Calculated properties

compound  space group  system  method  lattice thermal conductivity along the a axis within a single 100 nm grain [W/(m·K)]  κL along b in a single 100 nm grain [W/(m·K)]  phonon thermal conductivity in the c direction inside one 100 nm grain [W/(m·K)]
NiIn₂SnO₆  R3, rhombohedral  at T = 600 K  r²SCAN+U  3.6  3.6  3.3
Na₂MnCr₂Se₆  C2/m, monoclinic  at T = 600 K  r²SCAN  2.1  1.8  0.65